Computed values

Compound; Symmetry; System; Functional; Remark; Result
Cu4La3O2P4; I4/mmm; neutral Cu antisite on the P site (Cu_P) (4-fold site), vs. pure elements, 26 atoms/cell; HSE06; doubtful: it includes the strain energy of another functional's geometry; formation energy 1.59 eV
La2Pt3Sb; Fmmm; -; r2SCAN; -; "permittivity at 633 nm (ε1) 0.52; permittivity at 633 nm (ε2) 19"
Ca3P4Rh4; I-43m; -; r2SCAN; -; "interband ε2 (0.5 eV) 55; interband ε2 (0.75 eV) 23; interband ε2 (1 eV) 18; interband ε2 (1.25 eV) 16; interband ε2 (1.5 eV) 15; interband ε2 (2 eV) 15"
CaLa2MoO6; P2_1/c; (001) slab, terminated by O over 2 La, from the bulk band edges; HSE06; -; surface electron affinity 0.64 eV
Fe2MoTa3; P4/mmm; -; r2SCAN+SOC; -; "orbital moments (spins along c, Fe) 0.052 μB; orbital moments (spins along a, Fe) 0.035 μB"
Al4HfTa2; I4/mmm; -; rev-vdW-DF2; doubtful: the average over energy may be far from the value at the Fermi level itself, and can even change the other way; density of states within about 0.2 eV of the Fermi level 0.334 states/eV per atom
Hf3MgN8Zr4; R-3m; -; r2SCAN; -; "mean Bader basin volume (Mg) 4.7 Å³; mean Bader basin volume (Hf) 10.8 Å³; mean Bader basin volume (Zr) 11.6 Å³; mean Bader basin volume (N) 13.0 Å³"
Ga4NiRh3Y2; P-4m2; -; r2SCAN; -; bulk modulus 134 GPa